Simulation summary

Ba3Si4C6 (P6/mmm) | r²SCAN | conventional cell volume (13 atoms) 241.5 Å³
La3ScAs4Te4 (Pm) | r²SCAN | conventional cell volume (Z = 1) 327.7 Å³
ScInAl2N4 (I-4) | PET-OMat-S (machine-learned potential) | conventional cell volume 204.7 Å³ | number of atoms in the cell 16 | volume per atom 12.80 Å³
LuSbCl6 (C2) | PBEsol+D3(BJ) | conventional cell volume (16 atoms) 414.2 Å³ | volume per atom 25.89 Å³
RuNi3Cu3Al (R3m) | r²SCAN | conventional cell volume (hexagonal axes, Z = 3) 278.7 Å³
monoclinic CrCl3 | BEEF-vdW | conventional cell volume (Z = 4) 393.6 Å³
MoC (P63/mmc) | PBE | conventional cell volume 41.93 Å³ | number of atoms in the cell 4
ε-InSe (P-6m2) | PBE+D3(BJ) | conventional cell volume 232.2 Å³ | number of formula units Z 4
Y3Ru2Au (P4/mmm) | PET-OMAD-S (machine-learned potential) | conventional cell volume (6 atoms) 120.3 Å³ | volume per atom 20.05 Å³
Ti4Mo4C3N (I4mm) | PBEsol | conventional cell volume (Z = 2) 288.7 Å³
La2CuO4 (Fmmm) | PBEsol | conventional cell volume (28 atoms) 392.9 Å³
RbBiO3 (Pm-3m) | r²SCAN | conventional cell volume 76.50 Å³ | number of atoms in the cell 5 | volume per atom 15.30 Å³
CrMn3P4 (Pm) | r²SCAN | conventional cell volume (Z = 1) 110.6 Å³
NbV2P (Cmcm) | r²SCAN | conventional cell volume (16 atoms) 223.9 Å³ | volume per atom 13.99 Å³
Fe3Co4Si2 (P-3m1) | PBEsol | conventional cell volume 95.96 Å³ | number of formula units Z 1
Na4Si2As2O3 (P321) | PBE | conventional cell volume (11 atoms) 209.8 Å³